DFT results

Within r2SCAN+rVV10 with HSE06 band edges, zirconium nitride (100)/single-layer tin diselenide (remark: the sheet didn't stay whole; this method failed a lab check: a barrier's change between two contacts, against spectra) is found to have a Φ_Bn of -0.0298 eV and a Φ_Bp of 1.46 eV.

Within r2SCAN+rVV10, NaTlSn2F6 [R3, #146] is found to have a calculated lowest direct energy gap with spin–orbit effects of 3.61 eV.

AgCd2IO6 [R3, #146] was studied in DFT (r2SCAN), where its per-atom electron population of the occupied O(2p) states equals 5.1 and its centre of gravity of the occupied O 2p states with respect to the top of the valence band equals -3.25 eV.

Within PET-OMAD-S (machine-learned potential), Mg2AgAlTe4 [I-42m, #121] is found to have a second-order elastic constant C44 of 18.75 GPa, a polycrystalline Poisson's ratio ν (Hill average) of 0.338, a longitudinal sound speed in the polycrystalline material of 3.605 km s⁻¹, a shear sound speed (polycrystalline) of 1.784 km s⁻¹ and an elastic Debye temperature θ_D of 188.5 K.

rock-salt NaCl [Fm-3m] was studied in G₀W₀@r2SCAN, before the exciton, where its calculated G0W0 band gap without excitonic effects equals 8.53 eV.

Ta7S12 [C2/m, #12] was studied in r2SCAN+rVV10 (remark: the magnetic order is undecided), where its maximum on-site magnetic moment equals 0.43 μB, its magnetisation μ_0M equals 0.02 T, its unsigned degree of spin polarisation at E_F equals 37 % and its energy of the lowest non-ferromagnetic order relative to the ferromagnetic state equals 0.0 meV per magnetic atom.

PbBi6S10 [R-3m, #166] was studied in r2SCAN + spin-orbit coupling, where its valence-band spin-splitting energy equals 0.00 meV, its valence-band spin-splitting strength α_v equals 0.00 eV Å, its conduction-band spin splitting equals 0.00 meV and its conduction band spin splitting parameter α_c equals 0.00 eV Å.

Measurements on CuAlTe2 (I-42d) find a band gap of 2.06 eV. Within GLLB-SC, copper aluminum ditelluride [I-42d, #122] is found to have a calculated VBM–CBM gap of 2.42 eV.

Sc3CoBi [P2_1/m, #11] was studied in DFT (r2SCAN), where its mean atoms-in-molecules (AIM) charge on Sc equals 1.28 e, its mean atoms-in-molecules (AIM) charge on Co equals -1.91 e and its mean atoms-in-molecules (AIM) charge on Bi equals -1.94 e.

Hf6AuSn2 [P-62m, #189] was studied in DFT (r2SCAN), where its reflectance at 450 nm equals 48 %, its reflectance at 550 nm equals 53 %, its reflectance at 633 nm equals 56 % and its reflectance at 650 nm equals 57 %.

Within DFT (r2SCAN), YSc3Mg3 [P6_3/m, #176] is found to have a partial DOS of Y 4d states at E_F per eV and Y atom of 1.22 and a partial DOS of Sc 3d states at E_F per eV and Sc atom of 1.10.

Ag6BiBr12 [R-3, #148] was studied in r2SCAN+rVV10, where its mean atoms-in-molecules (AIM) charge on Ag equals 0.59 e, its mean atoms-in-molecules (AIM) charge on Bi equals 1.51 e and its mean atoms-in-molecules (AIM) charge on Br equals -0.42 e.

LuMo2Si2 [I4/mmm] was studied in hybrid DFT (HSE06), where its E_f equals -0.49 eV atom⁻¹.

Td-MoTe2/single-layer indium monoselenide was studied in r2SCAN+rVV10, where its W_ad (unrelaxed) equals 0.226 J/m^2, its interlayer spacing at the contact equals 3.459 angstrom, its work function Φ of the contact equals 4.815 eV and its vacuum-level shift ΔE_vac upon sheet adsorption equals 0.040 eV.

Within ωB97X, GaAl2PAs2 [P3m1, #156] ((0001) in-plane biaxial strain of +2.4%) is found to have a calculated VBM–CBM gap of 6.23 eV.

Sn3HfO8 [P-4m2] (at 2.5 GPa) was studied in hybrid DFT (HSE06), where its lowest ω_opt(Γ) (< 0 if imaginary) equals 46.08 cm-1.

Y3CuTe2 [C2/m, #12] was studied in r2SCAN+rVV10, where its average Bader volume of Y equals 17.3 Å^3, its average Bader volume of Cu equals 32.0 Å^3 and its average Bader volume of Te equals 39.7 Å^3.

Within r2SCAN+U, ZnNi2O3(O2) [C2/m, #12] (remark: has imaginary modes; may be too low, without LO-TO splitting) is found to have an ω_max of 1171 cm-1.

Within r2SCAN+rVV10 with HSE06 band edges, a tin disulfide/gallium germanium telluride heterobilayer (remark: unreliable, as it has next to no gap) is found to have a conduction band offset ΔE_c (positive if lower in the bottom layer) of -1.17 eV.

Interstitial N in 2H-WS2 [P63/mmc] was studied in hybrid DFT (HSE06), where its transition level ε(0/1−) measured from the VBM equals 0.76 eV and its transition level ε(0/1−) measured down from the CBM equals 0.82 eV.

Ba2Ca2BiAsO [I4mm, #107] was studied in r2SCAN + spin-orbit coupling (remark: The undoped crystal's own electrons and holes change the coefficient by 10 μV/K or more up to 10¹⁹ per cm³ at 600 K and up to 10¹⁹ at 900 K, and the second set's often at heavier doping and lower temperature too. Those values hang on the gap, and on giving electrons and holes the same relaxation time. r2SCAN usually makes a gap too narrow. HSE06 gives these bands a gap of 0.39 eV), where its intrinsic Seebeck coefficient at 600 K equals -9 μV K⁻¹ and its intrinsic Seebeck coefficient at 900 K equals -8 μV K⁻¹.

Sc6BSe5 [C2/m, #12] was studied in DFT (r2SCAN), where its reflectance at 450 nm equals 26 %, its reflectance at 550 nm equals 26 %, its reflectance at 633 nm equals 33 % and its reflectance at 650 nm equals 33 %.

Sr4AlGe3 [Pmm2, #25] was studied in DFT (r2SCAN), where its partial DOS of Sr 4d states at E_F per eV and Sr atom equals 0.26, its partial DOS of Al 3p states at E_F per eV and Al atom equals 0.46, its partial DOS of Ge 4s states at E_F per eV and Ge atom equals 0.013 and its partial DOS of Ge 4p states at E_F per eV and Ge atom equals 0.14.

Ti3Pd4Sn2 [P-3m1, #164] was studied in DFT (r2SCAN), where its per-atom electron population of the occupied Ti(3d) states equals 2.8, its barycentre of the filled part of the Ti 3d band referenced to the Fermi energy equals -1.94 eV, its per-atom electron population of the occupied Pd(4d) states equals 9.3, its barycentre of the filled part of the Pd 4d band referenced to the Fermi energy equals -3.66 eV, its per-atom electron population of the occupied Sn(5s) states equals 1.3 and its barycentre of the filled part of the Sn 5s band referenced to the Fermi energy equals -8.45 eV.